Computed values

We ran r2SCAN+rVV10 on C5H11ClN4O (P21) and found that its 2p-projected electron count per C site in the occupied bands is 2.8, its DOS-weighted average of E − E_VBM over occupied C 2p states is -4.86 eV, its 1s-projected electron count per H site in the occupied bands is 0.6, its DOS-weighted average of E − E_VBM over occupied H 1s states is -5.25 eV, its 2p-projected electron count per O site in the occupied bands is 4.8 and its DOS-weighted average of E − E_VBM over occupied O 2p states is -3.04 eV.
We ran r²SCAN on Au3Ge2 (P-1) and found that its 5d-projected electron count per Au site in the occupied bands is 9.6, its occupied Au 5d band center relative to the Fermi level is -4.81 eV, its 4s-projected electron count per Ge site in the occupied bands is 1.7, its occupied Ge 4s band center relative to the Fermi level is -8.44 eV, its 4p-projected electron count per Ge site in the occupied bands is 2.8 and its occupied Ge 4p band center relative to the Fermi level is -4.04 eV.
When SrCd(OH)2Cl2 (P3m1) is calculated with r2SCAN+rVV10, the 4d-projected electron count per Cd site in the occupied bands is 10, the DOS-weighted average of E − E_VBM over occupied Cd 4d states is -6.01 eV, the 2p-projected electron count per O site in the occupied bands is 5.2, the DOS-weighted average of E − E_VBM over occupied O 2p states is -1.91 eV, the 1s-projected electron count per H site in the occupied bands is 0.3 and the DOS-weighted average of E − E_VBM over occupied H 1s states is -4.47 eV.
We ran r²SCAN on Na3LaTb2S6 (C2/m) and found that its 5d-projected electron count per La site in the occupied bands is 1.8, its 4f-projected electron count per La site in the occupied bands is 0.2, its DOS-weighted average of E − E_VBM over occupied La 4f states is -0.81 eV, its 5d-projected electron count per Tb site in the occupied bands is 1.8, its 3p-projected electron count per S site in the occupied bands is 4.9 and its DOS-weighted average of E − E_VBM over occupied S 3p states is -1.31 eV.
When RhCuIn2 (P4/mmm) is calculated with r²SCAN, the 4d-projected electron count per Rh site in the occupied bands is 8.6, the occupied Rh 4d band center relative to the Fermi level is -2.41 eV, the 3d-projected electron count per Cu site in the occupied bands is 9.7, the occupied Cu 3d band center relative to the Fermi level is -3.47 eV, the 5s-projected electron count per In site in the occupied bands is 1.0 and the occupied In 5s band center relative to the Fermi level is -6.85 eV.
We ran r2SCAN+U on Ba4Mn2PtO10 (Cmce) and found that its 2p-projected electron count per O site in the occupied bands is 5.1 and its DOS-weighted average of E − E_VBM over occupied O 2p states is -2.51 eV.
When CaYbNi4Ge2 (P-6m2) is calculated with r²SCAN, the 5d-projected electron count per Yb site in the occupied bands is 1.8, the occupied Yb 5d band center relative to the Fermi level is -3.61 eV, the 4f-projected electron count per Yb site in the occupied bands is 13.7, the occupied Yb 4f band center relative to the Fermi level is -0.26 eV, the 3d-projected electron count per Ni site in the occupied bands is 8.9 and the occupied Ni 3d band center relative to the Fermi level is -1.94 eV.
When Au2AgSb (Pmc21) is calculated with r²SCAN, the 5p-projected electron count per Sb site in the occupied bands is 3.5 and the occupied Sb 5p band center relative to the Fermi level is -3.80 eV.
We ran r²SCAN on Ca2TiNi3As4 (P-4m2) and found that its 3d-projected electron count per Ti site in the occupied bands is 3.0, its occupied Ti 3d band center relative to the Fermi level is -2.12 eV, its 3d-projected electron count per Ni site in the occupied bands is 8.9, its occupied Ni 3d band center relative to the Fermi level is -2.05 eV, its 4s-projected electron count per As site in the occupied bands is 1.7 and its occupied As 4s band center relative to the Fermi level is -11.79 eV.
When TbCo3B2 (P6/mmm) is calculated with r²SCAN, the 5d-projected electron count per Tb site in the occupied bands is 2.3, the occupied Tb 5d band center relative to the Fermi level is -2.89 eV, the 3d-projected electron count per Co site in the occupied bands is 7.8, the occupied Co 3d band center relative to the Fermi level is -2.13 eV, the 2p-projected electron count per B site in the occupied bands is 2.6 and the occupied B 2p band center relative to the Fermi level is -3.89 eV.
We ran r²SCAN on MoCr2B4 (Immm) and found that its 4d-projected electron count per Mo site in the occupied bands is 5.1, its occupied Mo 4d band center relative to the Fermi level is -4.44 eV, its 3d-projected electron count per Cr site in the occupied bands is 5.1, its occupied Cr 3d band center relative to the Fermi level is -2.59 eV, its 2p-projected electron count per B site in the occupied bands is 2.5 and its occupied B 2p band center relative to the Fermi level is -5.67 eV.
We ran r²SCAN on Sc4FeRu3 (I4/mmm) and found that its 3d-projected electron count per Sc site in the occupied bands is 1.8, its occupied Sc 3d band center relative to the Fermi level is -1.85 eV, its 3d-projected electron count per Fe site in the occupied bands is 6.6, its occupied Fe 3d band center relative to the Fermi level is -2.58 eV, its 4d-projected electron count per Ru site in the occupied bands is 7.6 and its occupied Ru 4d band center relative to the Fermi level is -1.81 eV.